Calculated properties

We ran r2SCAN, at 0 K, by one route on ZrLi₂TeO₆ (space group No. 146) and found that its spontaneous electric polarisation (P_s) is 32.3 μC/cm2.

When TlOH·H2O (space group Pc) is calculated with vdW-DF2, at 0 K, by one route, the spontaneous electric polarisation (P_s) is 30.1 μC/cm2.

When Ag₂TmAsS₄ (space group No. 3) is calculated with r2SCAN+rVV10, at 0 K, by one route, the spontaneous electric polarisation (P_s) is 47.0 μC/cm2.

When CaSr₂C₃S (space group No. 4) is calculated with BEEF-vdW, at 0 K, by one route, the spontaneous electric polarisation (P_s) is 38.0 μC/cm2.

When Nb₃Na₂KO₉ (space group No. 158) is calculated with r2SCAN+rVV10, at 0 K, by one route, the spontaneous electric polarisation (P_s) is 48.8 μC/cm2.

When Bi₃Mg₄Na₄Sb (space group No. 26) is calculated with r2SCAN+rVV10, at 0 K, by one route, the spontaneous electric polarisation (P_s) is 11.0 μC/cm2.

When InAg₂S₂I (space group No. 119) is calculated with r2SCAN+rVV10, at 0 K, by one route, the spontaneous electric polarisation (P_s) is 0.0 μC/cm2.

We ran vdW-DF-cx, at 0 K, by one route on NbOCl₂ (space group No. 5) and found that its spontaneous electric polarisation (P_s) is 22.9 μC/cm2.

We ran r2SCAN, at 0 K, by one route on ULiSiO₅ (space group No. 62) and found that its spontaneous electric polarisation (P_s) is 0.0 μC/cm2.

We ran r2SCAN, at 0 K, by one route on NbNaO₃ (space group No. 161) and found that its spontaneous electric polarisation (P_s) is 57.2 μC/cm2. As measured, NbNaO3 (phase not stated) has a spontaneous polarisation of 12 μC/cm² (73 K, at the Curie temperature).

We ran r2SCAN, at 0 K, by one route on NaCdF3 (space group R3c) and found that its spontaneous electric polarisation (P_s) is 30.1 μC/cm2.

When Na2CdZnF6 (space group R3) is calculated with r2SCAN, at 0 K, by one route, the spontaneous electric polarisation (P_s) is 26.7 μC/cm2.